First-principles data

Compound	Symmetry	System	Method	Remark	Energy of substitution [eV]
DyFe4Cu3O12	Im-3	rhenium on the iron site (Re_Fe), 1 out of 8	GGA-PBEsol	-	-0.47
In7Sn3	P63mc	magnesium on the indium site (Mg_In) (6-fold site), 1 out of 28	MACE-MPA-0 (machine-learned potential)	-	-0.14
EuPt4In	F-43m	lanthanum on the europium site (La_Eu), 1 out of 4	HSE	-	-1.27
TlSe-type In0.5Ga0.5Te	-	silicon on the gallium site (Si_Ga), 1 out of 8	r²SCAN	-	1.29
double perovskite strontium aluminum tantalate	-	arsenic on the oxygen site (As_O), 1 out of 24	GGA-PBEsol	-	9.69
Cu3AsS4	P-43m	vanadium on the copper site, 1 out of 12	PET-OMat-S (machine-learned potential)	-	-1.33
La2Ga2Sn	P4/mbm	cadmium on the tin site (Cd_Sn), 1 out of 6	GGA-PBEsol	-	0.75
Ag4CdGe2S7	Cc	chlorine on the sulfur site (Cl_S) (site 6 of 7), 1 out of 14	HSE	-	0.30
MgZn2O3	Amm2	copper on the zinc site (Cu_Zn) (site 3 of 4), 1 out of 8	LDA	doubtful: it includes the strain energy of another functional's geometry	2.23
hexagonal Y3Ge5	P-62c	calcium on the yttrium site (Ca_Y), 1 out of 12	PET-OMat-S (machine-learned potential)	-	0.68
HfPtS2Se2	P-3m1	Sb substituting for Se, 1 in 8	r²SCAN+rVV10	-	1.04
Rb2ZrBr6	I4/m	cesium on the rubidium site (Cs_Rb), 1 out of 8	GGA-PBEsol	-	-0.23
Sr2AgCu3P4	C222	nickel on the copper site (Ni_Cu) (5-fold site), 1 out of 9	HSE	-	-0.73
YPdGe2	P21/m	hafnium on the yttrium site (Hf_Y), 1 out of 8	HSE	-	1.68
BaFeAl3	Pm-3m	osmium on the iron site (Os_Fe), 1 out of 7	HSE	doubtful: it includes the strain energy of another functional's geometry	-2.31
Y4Ge2N	I4/mmm	tin on the germanium site (Sn_Ge), 1 out of 10	HSE	doubtful: it includes the strain energy of another functional's geometry	0.12
LaYRu2Zn	Cm	hafnium on the yttrium site (Hf_Y), 1 out of 6	GGA-PBEsol	-	0.15
wurtzite-stannite CZTS	-	silver on the zinc site (Ag_Zn), 1 out of 4	GGA-PBEsol	-	1.43
ZnGaAsS	R3m	indium on the gallium site (In_Ga), 1 out of 13	GGA-PBEsol	-	0.55
Ba2AgO3	Immm	antimony on the silver site (Sb_Ag), 1 out of 5	GGA-PBEsol	-	-1.72
Ti5Pt3	P-4m2	Cu substituting for Pt (12-fold site), 1 in 12	HSE	-	2.57
Sn3PtS7Te	R3m	bismuth on the tin site (Bi_Sn), 1 out of 6	SCAN+rVV10	doubtful: it includes the strain energy of another functional's geometry	1.32
UCo	I213	nickel on the cobalt site (Ni_Co), 1 out of 16	r²SCAN+rVV10	-	-0.02
Ti2PdNiSi4	Pm	Zr substituting for Ti (7-fold site), 1 in 8	GGA-PBEsol	-	-0.31